Compound	Space group	Case	Theory	Remark	Result
intermetallic Y$_6$Zn$_2$In	Immm, No. 71	-	DFT (r2SCAN)	-	enthalpy of formation -0.33 eV per atom
intermetallic Cu$_3$Ga	I4/mmm, No. 139	-	DFT (r2SCAN)	-	real relative permittivity (n² − k²) at 633 nm -13; imaginary part of the dielectric function at 633 nm 7.3
K4YNp3S8	R-3m	-	r²SCAN+rVV10	-	distance to the convex hull 0.0 meV per atom; E$_{coh}$ per atom 4.97 eV per atom; theoretical density 4.72 g/cm^3; formation energy E$_f$ calculated with spin–orbit coupling (SOC) -1.970 eV per atom
AsIrSb	P2$_1$/c, No. 14	missing Ir atom (v$_{\mathrm{Ir}}$)	r²SCAN with HSE06 band edges	further charges may be stable	PL FWHM (300 K, electron capture, initial charge 0) 0.19 eV
tantalum disulphide	C2/m, No. 12	-	r²SCAN+rVV10	-	Ta 5d partial density of states at the Fermi level per eV per Ta atom 0.79; S 3p partial density of states at the Fermi level per eV per S atom 0.15
copper tantalum selenide CuTa$_2$Se$_5$	Cmcm, No. 63	-	r²SCAN+rVV10	-	copper electric field gradient (V$_{zz}$) 2.11 ×10²¹ V/m²; asymmetry parameter of the electric field gradient at Cu 0.10; magnitude of C$_Q$(Cu) 11.2 MHz; frequency of the uppermost Cu NQR line 5.62 MHz; tantalum electric field gradient (V$_{zz}$) -17.8 ×10²¹ V/m²; asymmetry parameter of the electric field gradient at Ta 0.68
HfZrSSe3	P-3m1	Bi substituting for Hf, 1 in 8	rVV10	-	ΔE$_{sub}$ 4.10 eV
CaPtN	P42/mmc	-	SevenNet-l3i5 (machine-learned potential)	-	lowest optical phonon frequency at Γ (imaginary shown as negative) 59.25 cm⁻¹
LaPS$_4$	P2$_1$/c, No. 14	-	r²SCAN+rVV10	-	calculated minimum direct band gap 2.50 eV
intermetallic V$_2$WRu	Fm$\bar{3}$m, No. 225	-	DFT (r2SCAN)	-	average volume per atom 13.8 Å³/atom
intermetallic La$_9$In$_4$	I4/m, No. 87	-	DFT (r2SCAN)	-	modulus of rigidity 13.9 GPa; E-modulus 37.1 GPa; Poisson's ratio ν 0.33; theoretical density 6.42 g/cm^3; hydrostatic bulk modulus 36.1 GPa; universal elastic anisotropy index 1.9
barium stannate trihydrate	P2$_1$/c, No. 14	-	DFT (r2SCAN)	-	average on-site force constant of Ba 102 N/m; average on-site force constant of Sn 457 N/m; average on-site force constant of O 365 N/m; average on-site force constant of H 262 N/m